First-principles data

| crystal | symmetry | system | theory | remark | result |
|---|---|---|---|---|---|
| wolframite indium orthotantalate | - | - | MS2 | - | energy of formation -2.37 eV per atom |
| Ba9Sc2Si6O24 | R-3 | - | r2SCAN | - | shear modulus 52.4 GPa; Young's modulus 132 GPa; Poisson ratio 0.25; density 5.03 g/cm³; hydrostatic bulk modulus 89.5 GPa; universal anisotropy index 0.14 |
| Ba3Sc2WO9 (barium scandium tungsten oxide) | P-3m1 | for T = 300 K | r2SCAN | - | cubic forces at classical thermal displacements percent of harmonic 14; four phonon percent of heat carrying phonons scattering 9; tunnelling percent of conductivity 11 |
| olivine-type Mg2SiSe4 | - | (1 0 0) facet, terminated by Mg over 2 Se, from the bulk band edges | r2SCAN | - | surface electron affinity 4.06 eV |
| V6NiSi (vanadium nickel silicide) | Pm-3 | - | r2SCAN | - | colour CIELAB (L*) 85; colour CIELAB (a*) 1; colour CIELAB (b*) 4; colour CIELAB (C*) 4 |
| CsRbH2 (cesium rubidium hydride) | R3m | - | PBEsol | - | lowest optical phonon at the zone centre (negative if imaginary) 42.82 cm⁻¹; mean electronic relative permittivity 3.178; long-wavelength refractive index (mean over directions) 1.783; birefringence (extraordinary less ordinary index) 0.036 |
| Rh2HfGe (rhodium hafnium germanide) | Cmcm | - | r2SCAN | - | interband ε2 (0.5 eV) 18; interband ε2 (0.75 eV) 10; interband ε2 (1 eV) 15; interband ε2 (1.25 eV) 20; interband ε2 (1.5 eV) 19; interband ε2 (2 eV) 16 |
| Ti-V-Pt compound TiVPt6 | P4/mmm | - | r2SCAN | - | log moment slope with log volume 0.82; hydrostatic bulk modulus 253 GPa |
| potassium lithium yttrium fluoride | P2_1/c | - | r2SCAN | - | r2SCAN gap without the coupling 8.19 eV |
| Cs3Cd2F7 (cesium cadmium fluoride) | I4/mmm | - | r2SCAN | - | electrons per atom (filled shells, Cs 5p) 5.9; band centre from the valence band top (filled shells, Cs 5p) -5.34 eV; electrons per atom (filled shells, Cd 4d) 9.9; band centre from the valence band top (filled shells, Cd 4d) -5.14 eV; electrons per atom (filled shells, F 2p) 5.8; band centre from the valence band top (filled shells, F 2p) -1.56 eV |
| Ag-Cu-In compound AgCu3In | P-1 | neutral Cu vacancy (site 1 of 4), 30-atom supercell, elemental reference states | r2SCAN | - | defect formation energy 0.70 eV |
| Pr-Co-Al compound Pr2Co15Al2 | R-3m | - | r2SCAN | - | site moments without 4f moments (Pr) -0.21 μB; site moments without 4f moments (Al) -0.07 μB |
| Nb-Cu-In compound NbCuIn | I4mm | - | r2SCAN | - | resistivity times mean free path along worst axis 44.9 ×10⁻¹⁶ Ω m² |
| P63/mmc Os(10-11) on Cm ScAl3N4(010) [wurtzite (11-20)] | - | - | r2SCAN+rVV10 | this method failed a lab check: work of separation | work of separation 2.71 J/m² |
| Y8Mg2In | C2/m | - | r2SCAN | - | bulk modulus 44 GPa |
| Cd4SSeTe2 | R3m | ε_biax = -1% in the (0001) plane | HSE06 | - | calculated smallest direct gap 0.866 eV; energy relative to the unstrained cell 1.564 meV/atom; mean in-plane stress, positive in tension -0.812 GPa |
| Cu2InBSe4 | I-4 | In vacancy | r2SCAN with HSE06 band edges | - | unpaired electrons (charge -2) 1; unpaired electrons (charge -3) 0.00 |
| Sr-Au-Bi compound SrAu2Bi2 | I4/mmm | - | r2SCAN+rVV10 | - | mean Bader charge (Sr) 1.50 e; mean Bader charge (Au) -0.81 e; mean Bader charge (Bi) 0.06 e |
| Ti6RuTeSe | P-6 | - | r2SCAN-L | - | volume 17.0 Å³ per atom |
| MgHgSe2 (magnesium mercury selenide) | Pmn2_1 | negative charge carriers (e⁻) | HSE06 + spin-orbit coupling | - | Seebeck coefficient at 300 K (doping 1e+18 per cm³) -244 μV/K; Seebeck coefficient at 300 K (doping 1e+19 per cm³) -87 μV/K; Seebeck coefficient at 300 K (doping 1e+20 per cm³) -24 μV/K |
| TiAl | R-3m | (10-11) surface, 10.0 Å film | v2-sregTM | - | density of states within about 0.2 eV of the Fermi level 0.945 states/eV per atom |
| C9H8N3O5SV | P2_1/m | - | r2SCAN+rVV10 | - | mean Bader charge (V) 2.20 e; mean Bader charge (C) 0.33 e; mean Bader charge (O) -1.10 e; mean Bader charge (N) -0.89 e; mean Bader charge (H) 0.32 e; mean Bader charge (S) 0.45 e |
| C6H12N6O10Zn | P-1 | - | r2SCAN+rVV10 | - | nearest neighbours (O–H) 0.97 Å; nearest neighbours (C–H) 1.08 Å; nearest neighbours (O–N) 1.24 Å; nearest neighbours (C–N) 1.31 Å; nearest neighbours (C–C) 1.39 Å; nearest neighbours (Zn–N) 2.06 Å |
| Ba2IrO4 | I4/mmm | - | r2SCAN | - | volume 15.3 Å³ per atom |
| tin monophosphide | P-3m1 | - | HSE06 | - | calculated band gap with spin-orbit coupling 0.00 eV |
| Cu2Au4AlSb (copper gold aluminum antimonide) | R-3m | - | r2SCAN | - | mean Bader basin volume (Cu) 11.9 Å³; mean Bader basin volume (Au) 21.3 Å³; mean Bader basin volume (Al) 6.1 Å³; mean Bader basin volume (Sb) 22.1 Å³ |
| Fe3ZnB2 (iron zinc boride) | C2/m | - | r2SCAN | - | bulk modulus 186 GPa |
| ytterbium fluoride selenite | P2_1/c | - | r2SCAN | - | field gradient Vzz (Se) -36.1 ×10²¹ V/m²; field gradient's asymmetry (Se) 0.20; field gradient Vzz (F) 4.29 ×10²¹ V/m²; field gradient's asymmetry (F) 0.53 |
| Ag5BiS5 (silver bismuth sulfide) | C2/m | - | r2SCAN | - | mean Bader basin volume (Ag) 20.2 Å³; mean Bader basin volume (Bi) 19.4 Å³; mean Bader basin volume (S) 21.7 Å³ |
| Au2O7Se2 | Pba2 | - | r2SCAN+rVV10 | - | mean Bader basin volume (Au) 17.2 Å³; mean Bader basin volume (Se) 14.6 Å³; mean Bader basin volume (O) 13.3 Å³ |
| LiMnInF6 (lithium manganese indium fluoride) | P4_2nm | - | r2SCAN+U | - | net moment 0.56 μB per atom |
| orthorhombic palladium disulfide | Pbca | hole carriers | HSE06 + spin-orbit coupling | - | highest power factor over relaxation time (300 K) 6.3 ×10¹⁰ W/(m K² s); highest power factor over relaxation time (600 K) 16 ×10¹⁰ W/(m K² s); highest power factor over relaxation time (900 K) 27 ×10¹⁰ W/(m K² s) |